At the N12 level, tetragonal Ru3V (I4/mmm) shows a density of states within about 0.2 eV of the Fermi level of 1.139 states/eV per atom and a mean Fermi velocity of 4.180 10⁵ m/s.
At the r2SCAN level, tetragonal Y4PS3 (I4/mmm) shows a field gradient Vzz (P) of -1.03 ×10²¹ V/m² and a field gradient's asymmetry (P) of 0.00.
According to r2SCAN+rVV10, OsOI2Cl (C2/m) has a formation energy of -0.5 eV/atom.
At the r2SCAN level, tetragonal Cu3Rh4Sb (I4/mmm) shows a reflectance (450 nm) of 53 %, a reflectance (550 nm) of 57 %, a reflectance (633 nm) of 56 % and a reflectance (650 nm) of 56 %.
According to HSE06, Cl_O in Nb28.57O71.43 glass (site-averaged) (remark: this method missed its lab check; a learned potential made the glass) has a vertical level above valence band (charge 0 to +1) of 2.59 eV, a vertical level below conduction band (charge 0 to +1) of 1.72 eV, a vertical level above valence band (charge -1 to 0) of 2.75 eV and a vertical level below conduction band (charge -1 to 0) of 1.59 eV.
At the HSE06 + SOC level, monoclinic ZnCu2GeTe2S2 (C2) shows a undoped Seebeck coefficient (best conducting, 600 K) of -378 μV/K, a undoped Seebeck coefficient (best conducting, 900 K) of -280 μV/K, a undoped Seebeck coefficient (second, 600 K) of -434 μV/K, a undoped Seebeck coefficient (second, 900 K) of -240 μV/K, a undoped Seebeck coefficient (third, 600 K) of -310 μV/K and a undoped Seebeck coefficient (third, 900 K) of -180 μV/K.
According to HSE06 + SOC, positive charge carriers (holes) in orthorhombic AgNa3S2 (Ibam) has a Seebeck coefficient at 900 K (doping 1e+18 per cm³) of 787 μV/K, a Seebeck coefficient at 900 K (doping 1e+19 per cm³) of 589 μV/K, a Seebeck coefficient at 900 K (doping 1e+20 per cm³) of 391 μV/K and a Seebeck coefficient at 900 K (doping 1e+21 per cm³) of 201 μV/K.
According to HSE06, Eu2DyNbO6 (I4/m) (remark: 4f levels left out) has a calculated least direct gap of 1.83 eV.